Calculated properties

BiFeO3 (Cc) | HSE06 | total magnetic moment per formula unit: 0.00 μ_B
tetragonal Cu2MnGeS4 (I-4, tetragonal) | HISS | total magnetic moment per formula unit: 0.00 μ_B
Sb2Sr2CdFe2O8 (I4/mmm) | PBE+D3(BJ) (remark: another spin order may be lower) | total magnetic moment per formula unit: 5.34 μ_B
cubic LiIr2B (Fm-3m, cubic) | PBE | total magnetic moment per formula unit: 0.00 μ_B